Cd₄GeSiO₈ in I-4 | DFT (PBE) | cell volume (28 atoms) 411.2 Å³
AlBr₃ in P2₁/c | vdW-DF-cx | cell volume (Z = 4) 532.0 Å³
SrCaMn₄P₄ in Cmmm | DFT (r2SCAN) (remark: doubtful: it relaxed to a cell whose proportions differ from the given one's by over 8%) | cell volume (20 atoms) 333.3 Å³
Mo₃Cr in P4/mmm | PET-OMat-S (machine-learned potential) | cell volume 59.15 Å³ | number of atoms in the cell 4
NbIr in P4/mmm | hybrid DFT (HSE06) | cell volume (Z = 1) 31.25 Å³
Sr₂Gd₂O₅ in P-3m1 | DFT (r2SCAN) | cell volume (Z = 6) 841.9 Å³ | volume per atom 15.59 Å³
YFI₂ in P6₃/mmc | vdW-DF3-opt1 | cell volume 219.0 Å³ | number of formula units Z 2
Li₂OsO₅ in I4mm | r2SCAN+rVV10 | cell volume 204.5 Å³ | number of formula units Z 2
MgHgSn₂As₄ in I-4 | DFT (r2SCAN) | cell volume 448.8 Å³ | number of atoms in the cell 16
TiGa₂Sn₂ in Fmmm | DFT (r2SCAN) | cell volume (Z = 4) 462.8 Å³ | volume per atom 23.14 Å³
InGeS₃ in P-31m | r2SCAN+rVV10 | cell volume (Z = 2) 224.9 Å³
Pb4MgS2Se3 in R-3m | DFT (PBEsol) | cell volume (hexagonal axes) 771.2 Å³ | number of atoms in the cell 30
CsH3 in P4/mmm | hybrid DFT (HSE06) | cell volume (Z = 1) 77.16 Å³ | volume per atom 19.29 Å³
SiO₂ in P6₂22 | PBE+D3(BJ) | cell volume (Z = 3) 124.5 Å³
CsMgN₃O₆ in R3 | hybrid DFT (HSE06) | cell volume (hexagonal axes, Z = 3) 465.2 Å³
Hf2Ru in P-3m1 | DFT (PBEsol) | cell volume (6 atoms) 106.9 Å³